Computed values

copper iron indium sulfide (Cu$_2$FeInS$_4$) in I$\bar{4}$2m, No. 121 by DFT (r2SCAN) -> E$_{hull}$ 21 meV atom⁻¹, cohesive energy (E$_{coh}$) 3.90 eV per atom, density 4.50 g/cm³
CaO$_9$P$_2$Ti$_2$ in Pnma, No. 62 by r2SCAN+U -> E$_{hull}$ 0.0 meV atom⁻¹, density 3.28 g/cm³